Simulation summary

Cr3Mn3Ag4O12 (F222) | DFT-r2SCAN (remark: another spin order may be lower) | net moment per formula unit 21.19 μB
LaWO4I (Pc) | r2SCAN+U | net moment per formula unit 0.00 μB
CaSnN2 (Pna2_1) | DFT-HSE06 | net moment per formula unit 0.00 μB
Bi4SI2 (C2/m) | r2SCAN+D4 | net moment per formula unit 0.00 μB
ReFe3Ge8 (C222) | DFT-PBEsol (remark: another spin order may be lower) | net moment per formula unit 3.73 μB
Sc3IrC4 (Immm) | DFT-r2SCAN | net moment per formula unit 0.00 μB
brannerite-type UTi2O6 | DFT-PBE | net moment per formula unit 2.00 μB
NaCo5O8 (F-43m) | DFT-PBE | net moment per formula unit 4.00 μB
CeCuSn (P6_3mc) | DFT-PBEsol (remark: other calculations of this phase find no net moment) | net moment per formula unit 0.89 μB
Tl3LaNp2Te6 (C2/m) | r2SCAN+rVV10 | net moment per formula unit 0.00 μB
HfTaN3 (Pnma) | HSE06+D3 | net moment per formula unit 0.00 μB
PdCr2Ta4Se12 (C2/m) | r2SCAN+rVV10 | net moment per formula unit 6.31 μB